{"formula": "GaTi₂Ge", "sg": "P6₃/mmc", "xc": "r2SCAN", "density [g/cc]": 5.591, "mean nearest-neighbour distance [Å]": 2.578, "unit cell dimension a [Å]": 3.477, "c-axis lattice parameter [Å]": 13.51, "average distance between Ge and its 6 nearest neighbours [Å]": 2.531}
{"formula": "Hg₂Ag₇Mg₃", "sg": "P4/mmm", "xc": "r2SCAN", "density [g/cc]": 9.28, "energy above the convex hull of competing phases [meV per atom]": 36, "E_coh [eV/atom]": 2.27, "DOS at E_F [per eV per atom]": 0.32}
{"formula": "a-Al₂₇.₇Zr₁₀.₂O₆₂", "xc": "r2SCAN+rVV10", "remark": "a learned potential made the glass", "density [g/cc]": 3.98}
{"formula": "MgBe₃S₃Se", "sg": "P3m1", "xc": "HSE06", "density [g/cc]": 2.773, "mean nearest-neighbour distance [Å]": 2.163, "unit cell dimension a [Å]": 3.606, "c-axis lattice parameter [Å]": 12.04, "mean bond length between the Mg site and its 4 nearest neighbours [Å]": 2.367}
{"formula": "Ga₂NiSc", "sg": "Cmcm", "xc": "r2SCAN", "density [g/cc]": 6.60, "energy above the convex hull of competing phases [meV per atom]": -44, "E_coh [eV/atom]": 4.27, "DOS at E_F [per eV per atom]": 0.36}
{"formula": "Hf₂PdO₆", "sg": "Pbcn", "xc": "r2SCAN", "density [g/cc]": 8.76, "energy above the convex hull of competing phases [meV per atom]": 103, "E_coh [eV/atom]": 6.34}
{"formula": "InRhNbLi", "sg": "F4̄3m", "xc": "r2SCAN", "density [g/cc]": 8.377, "mean nearest-neighbour distance [Å]": 2.734, "unit cell dimension a [Å]": 6.315, "mean bond length between the In site and its 8 nearest neighbours [Å]": 2.734}
{"formula": "Sr5Cr2N6", "sg": "C2/c", "xc": "r2SCAN", "density [g/cc]": 4.70, "energy above the convex hull of competing phases [meV per atom]": 67, "E_coh [eV/atom]": 4.40}
{"formula": "HfMgSc₃", "sg": "P2₁/m", "xc": "r2SCAN", "density [g/cc]": 4.73}
{"formula": "a-Si₃₄.₃Ca₃O₄₅.₂N₁₇.₆", "xc": "r2SCAN+rVV10", "remark": "a learned potential made the glass", "density [g/cc]": 2.49}
{"formula": "LiMg2InTe4", "sg": "I-42m", "xc": "r2SCAN+rVV10", "density [g/cc]": 4.24, "energy above the convex hull of competing phases [meV per atom]": 3, "E_coh [eV/atom]": 3.11}
{"formula": "WMgC₂", "sg": "R3̄m", "xc": "r2SCAN", "density [g/cc]": 8.89, "energy above the convex hull of competing phases [meV per atom]": 324, "E_coh [eV/atom]": 5.99, "DOS at E_F [per eV per atom]": 0.19}
{"formula": "a-Ge₁₇.₃Zn₁₂.₈Ti₇.₅O₆₂.₄", "xc": "r2SCAN+rVV10", "remark": "a learned potential made the glass", "density [g/cc]": 4.642, "E [GPa]": 87.515, "avg. CN of cations": 4.655, "average bond length [Å]": 1.892, "energy of formation from the elements [eV/atom]": -2.049}
{"formula": "Al₂ZnCu₁₂GeS₁₆", "sg": "I4̄2m", "xc": "r2SCAN", "density [g/cc]": 4.25, "energy above the convex hull of competing phases [meV per atom]": 16, "E_coh [eV/atom]": 3.86, "DOS at E_F [per eV per atom]": 0.71}
{"formula": "ZrHf₃S₈", "sg": "C2/m", "xc": "r2SCAN", "density [g/cc]": 5.483, "mean nearest-neighbour distance [Å]": 2.514, "unit cell dimension a [Å]": 11.57, "length of lattice vector b [Å]": 7.398, "c-axis lattice parameter [Å]": 6.248, "angle between the a and c axes of the conventional cell [°]": 90.03}
{"formula": "Ti4TaC5", "sg": "I4/m", "xc": "r2SCAN", "density [g/cc]": 6.94, "energy above the convex hull of competing phases [meV per atom]": -1, "E_coh [eV/atom]": 7.45, "DOS at E_F [per eV per atom]": 0.20}
{"formula": "Ta₅CrTe₄", "sg": "Cmmm", "xc": "r2SCAN+rVV10", "density [g/cc]": 11.21, "energy above the convex hull of competing phases [meV per atom]": 171, "E_coh [eV/atom]": 5.71, "DOS at E_F [per eV per atom]": 0.42}
{"formula": "MgGaSiAs3", "sg": "Cc", "xc": "r2SCAN+rVV10", "density [g/cc]": 4.17, "energy above the convex hull of competing phases [meV per atom]": 25, "E_coh [eV/atom]": 3.54}
{"formula": "ZrMg₂N₂", "sg": "P3̄m1", "xc": "r2SCAN+rVV10", "density [g/cc]": 4.10, "energy above the convex hull of competing phases [meV per atom]": 97, "E_coh [eV/atom]": 5.08, "DOS at E_F [per eV per atom]": 0.24}
{"formula": "Zn₃BaO₄", "sg": "P2₁", "xc": "r2SCAN", "density [g/cc]": 5.95, "energy above the convex hull of competing phases [meV per atom]": 63, "E_coh [eV/atom]": 4.11}
{"formula": "MnGd₃O₇", "sg": "Cmcm", "xc": "r2SCAN", "density [g/cc]": 7.75, "energy above the convex hull of competing phases [meV per atom]": 66, "E_coh [eV/atom]": 6.28, "DOS at E_F [per eV per atom]": 0.49}
{"formula": "amorphous Ge34Sb19As7Se40", "xc": "a learned potential", "density [g/cc]": 4.969, "number density (ρ_N) [atoms/nm³]": 35.345, "average CN": 3.064}
{"formula": "IrLaSrO₆", "sg": "P3̄1c", "xc": "r2SCAN", "density [g/cc]": 6.11}
{"formula": "DyCrO3", "sg": "Pnma", "xc": "r2SCAN+U", "density [g/cc]": 7.99, "energy above the convex hull of competing phases [meV per atom]": -68, "lab value": "density = 7850 kg/m³, or 7.85 g/cm³"}